HISS gives Ga4P2BiSb [No. 115] a volume of 24.5 Å³ per atom. r²SCAN+rVV10 predicts that Rb2SrInSb2 [Ibam] has a states at the Fermi level per eV per atom of its element (Sr 4d) of 0.18, a states at the Fermi level per eV per atom of its element (In 5s) of 0.44, a states at the Fermi level per eV per atom of its element (In 5p) of 0.068, a states at the Fermi level per eV per atom of its element (Sb 5s) of 0.023 and a states at the Fermi level per eV per atom of its element (Sb 5p) of 0.32.